Simulation summary

CoSn (space group C2/m) / r²SCAN / nearest neighbours (Co–Sn) 2.53 Å / nearest neighbours (Co–Co) 2.56 Å
tetragonal SrMnC (space group P4/nmm) / r²SCAN+rVV10 / colour CIELAB (L*) 69 / colour CIELAB (a*) 5 / colour CIELAB (b*) 18 / colour CIELAB (C*) 18